DFT results

trigonal Al<sub>3</sub>BP<sub>3</sub>Sb (space group P3m1), at 6 GPa | HSE06 | density of electronic states g(E) within roughly 0.2 eV on either side of the Fermi level 0.105 states/eV per atom
BeAl2Te3Se (space group P1), +3% uniaxial strain along [100] | LDA | energy difference ΔE with respect to the unstrained lattice 3.211 meV/atom | axial stress under uniaxial loading (tensile positive) 1.378 GPa
VTaCS2 (space group P3m1) | rVV10 (remark: without LO-TO splitting) | ω<sub>max</sub>(Γ) 567 cm⁻¹
orthorhombic TiP<sub>2</sub>S<sub>6</sub> (space group Fdd2) | r2SCAN and r2SCAN+rVV10 | refractive index for polarisation parallel to the a-axis 2.140 | refractive index n<sub>b</sub> (E ∥ b) 2.390 | n (E ∥ c) 2.718
rhombohedral Ca<sub>2</sub>Cu<sub>3</sub>Sb (space group R-3m) | MACE-MPA-0 (machine-learned potential) (remark: doubtful: it relaxed to a cell whose proportions differ from the given one's by over 8%) | lowest optical phonon frequency at Γ (imaginary shown as negative) 76.41 cm⁻¹
(0001)-oriented rhombohedral YAgTeS surface (space group R-3m), outermost layer Ag, subsurface Te, from the bulk band edges | r2SCAN+rVV10 | surface ionization energy 4.85 eV
quadruple perovskite YMn3Al4O12 | r2SCAN+U | density 4.98 g/cm3 | energy above the convex hull of competing phases 3 meV/atom
ZrTiIn2 (space group P4/mmm) | r2SCAN | perceptual lightness L* 74 | CIE a* 1 | yellowness (b*) 0.00 | C* value in CIELAB color space 1
rhombohedral KScS<sub>2</sub> (space group R-3m) | r2SCAN | ΔE(VB1–VB2) 0.00 eV
tetragonal Mn<sub>2</sub>GeSe<sub>4</sub> (space group I-42m), at 300 K | r2SCAN+rVV10 | lattice component of thermal conductivity (κ<sub>l</sub>) 3.6 W/(m·K) | isotopically pure κ<sub>ph</sub> 3.7 W/(m·K) | lattice thermal conductivity κ<sub>L</sub> for 100 nm grains 2.3 W/(m·K) | lattice thermal diffusivity (D<sub>lat</sub>) 2.4 mm²/s | volumetric heat capacity at constant volume 1.53 MJ/(m³ K) | anharmonic phonon linewidth as a percentage of phonon frequency (weighted by heat capacity) 1.5
In4AlAsSb4 (space group R3m) | r2SCANh+SOC (remark: doubtful: the gap is so narrow that the bands may be crossed or inverted) | theoretical energy band gap 0.12 eV
orthorhombic Mg<sub>3</sub>CdTe<sub>2</sub>S<sub>2</sub> (space group Cmm2) | PET-MAD-S 1.6 (machine-learned potential) | volume 28.3 A^3/atom
rhombohedral Li<sub>3</sub>Pt<sub>2</sub>In<sub>3</sub> (space group R3m) | r2SCAN | volume-normalised absorption cross-section of a small spherical particle in water over 400–700 nm 33 μm²/μm³ | volume-normalised absorption cross-section of a small spherical particle in water over 700–1350 nm 2.2 μm²/μm³
tetragonal WGe<sub>2</sub> (space group I4/mmm), +2.4% biaxial strain in the (001) plane | PBEsol | density of electronic states g(E) within roughly 0.2 eV on either side of the Fermi level 0.259 states/eV per atom | mean Fermi speed 4.219 10⁵ m/s | energy difference ΔE with respect to the unstrained lattice 21.46 meV/atom | average in-plane stress (tensile positive) 9.315 GPa
GeMgSe2 (space group Cmc21) | PET-OMat-S (machine-learned potential) | volume 26.4 A^3/atom
cubic HgCd<sub>3</sub>S<sub>4</sub> (space group P-43m) | r2SCAN + SOC (remark: The undoped crystal's own electrons and holes change the coefficient by 10 μV/K or more up to 10¹⁸ per cm³ at 900 K, and the second set's often at heavier doping and lower temperature too. Those values hang on the gap, and on giving electrons and holes the same relaxation time. r2SCAN usually makes a gap too narrow. HSE06 gives these bands a gap of 1.65 eV) | equilibrium electron-hole pair density of the undoped crystal at 600 K 8.3e+14 cm⁻³ | equilibrium electron-hole pair density of the undoped crystal at 900 K 5.3e+16 cm⁻³